{"formula": "amorphous Si36.36N18.18O45.45", "case": "point defect Co_{i}, mean over sites", "xc": "hybrid DFT (HSE06)", "remark": "this method missed its lab check in oxides; a learned potential made the glass; HSE06 spreads holes too much in silica; only 3 of 6 sites gave a value", "vertical charge transition level above the VBM, charge +1 to 0 [eV]": 4.95, "EC − Et, vertical transition +1 → 0 [eV]": 0.49}
{"formula": "CrVO3", "sg": "R32", "xc": "r2SCAN+U", "calculated Eg [eV]": 1.2}
{"formula": "ErMo2O9Sb", "sg": "#15", "xc": "DFT (r2SCAN)", "elastic tensor component C44 [GPa]": 36.4, "elastic tensor component C55 [GPa]": 30.9, "elastic tensor component C66 [GPa]": 33.0, "elastic tensor component C15 [GPa]": -4.2, "elastic tensor component C25 [GPa]": -1.8, "elastic tensor component C35 [GPa]": -4.4}
{"formula": "alpha-SV3", "xc": "DFT (r2SCAN)", "dω/dP of the highest-frequency phonon [cm-1/GPa]": 3.4, "mode Grüneisen parameter γ(ω_max)": 1.55, "lowest Grüneisen parameter among modes from 50 cm-1 upward": -3.2, "modulus of volume elasticity [GPa]": 212}